NbGaBa2O6 (space group No. 225)
functional: HSE06+BSE
binding energy E_b of the lowest-energy direct exciton: 0.833 eV
refractive index at 589 nm including excitonic effects: 2.263

Mn2LiF6 (space group No. 5)
functional: r2SCAN with spin–orbit coupling
magnetocrystalline anisotropy coefficient: 0.99 MJ/m³
magnetic anisotropy ΔE: 0.33 meV per magnetic atom
anisotropy field: 2.6 T
magnetic hardness parameter √(K/(μ₀M_s²)): 1.15
upper bound on (BH)_max: 187 kJ/m³
spin magnetization: 0.97 T

calcium(110) [Fm-3m]/Ni5Ge3(100) [C2]
functional: r2SCAN+rVV10
work of separation W_sep: 2.61 J m⁻²
minimum interfacial distance: 2.65 angstrom
Φ(film) − Φ(substrate): -1.89 eV

VSrHTeO6 (space group No. 14)
functional: r2SCAN
remark: without LO-TO splitting
highest-frequency Γ mode without LO–TO splitting: 3176 1/cm

InLaAl2Si (space group No. 107)
functional: PET-OMat-S (machine-learned potential)
remark: doubtful: it relaxed to a cell whose proportions differ from the given one's by over 8%
V/N: 22.1 Å^3/atom

Sr3P2O8(01-12) [R-3m] covered by TaVO5(100) [Pnma]
functional: r2SCAN+rVV10 with HSE06 band edges
valence band discontinuity ΔE_v (positive if higher in the film): -0.26 eV
conduction band discontinuity ΔE_c (positive if higher in the film): -4.30 eV

Li2ThCl8 (space group C2/m)
functional: r2SCAN+rVV10
average electron effective mass: 3.00 m_e

Bi3LaSr3 (space group No. 198)
functional: r2SCAN+rVV10
avg. Bader charge (Sr): 1.36 e
avg. Bader charge (La): 1.49 e
avg. Bader charge (Bi): -1.85 e